Calculated properties

Calculations on Cd₃Te₂S (P3m1) with DFT-r2SCAN yield a clamped-ion permittivity ε∞ computed with the r2SCAN functional of 7.15.
With r2SCAN+rVV10, we obtain for hexagonal Al₅C₃N (0001) covered by cubic RbF (100) a work per unit area to separate the interface into two free surfaces of 0.50 J m⁻², a closest atomic contact across the interface of 1.92 Å and an interfacial dipole energy of -3.73 eV.
Calculations on a defect pair of a Ga dopant on a Hf site and a W dopant on a Hf site in HfZrO₄ (Pc) (an ordered alloy) with DFT-HSE06 (remark: some electrons of Ga_Hf–W_Hf(-4) may be the host's own; a level of Ga_Hf–W_Hf may be missing) yield a metastable (4-/3-) thermodynamic transition level above the valence band edge of 5.08 eV, a metastable (4-/3-) thermodynamic transition level below the conduction band edge of 0.50 eV, a metastable (5-/4-) thermodynamic transition level above the valence band edge of 5.56 eV and a metastable (5-/4-) thermodynamic transition level below the conduction band edge of 0.02 eV.
With DFT-r2SCAN, we obtain for ZnIn5S8 (F-43m) a plasma frequency ωp of 2.9 eV, a square root of the mean-square Fermi velocity of 0.60 ×10⁶ m/s, an electronic density of states N(EF) for both spin directions of 0.20 per eV per atom, a λep of 0.53, a transport electron-phonon coupling constant of 0.54 and a phonon energy at 50% of the integrated transport EPC strength λtr of 21 meV.
Calculations on C4H2N5NaO (P21/c) with r2SCAN+rVV10 yield a hole density-of-states effective mass of 20 m_e, an effective valence band density of states (300 K) of 2.2e+21 cm^-3 and an energy offset between the first and second valence bands of 0.00 eV.
Calculations on ScPt2Zn2 (P21/m) with DFT-r2SCAN yield a width of the hyperbolic region of 0.00 eV and a mean ε2 over 800–2500 nm (interband only, no Drude term) of 36.
With DFT-r2SCAN, we obtain for NiP (Pbca) (remark: metallic, and in good metals electrons carry most of the heat) a κel at 300 K from the Wiedemann–Franz relation of 17 W m⁻¹ K⁻¹, a B/G ratio of 2.07, a speed of longitudinal sound waves of 6.72 km s⁻¹, a shear wave velocity of 3.64 km s⁻¹, an average sound speed v_avg of 4.07 km s⁻¹, a Debye temperature of 522 K and a theoretical minimum κL of 1.4 W m⁻¹ K⁻¹.
Calculations on HfPtNi4 (F-43m) (+3.38% shear strain between [001] and [110]) with rSCAN yield a calculated bandgap of 0.00 eV.